Computed values

[r2SCAN with HSE06 band edges] YB12 on SiGe(110) (remark: this method failed its lab check): barrier height ΦBn = 0.83 eV, barrier height ΦBp = 0.20 eV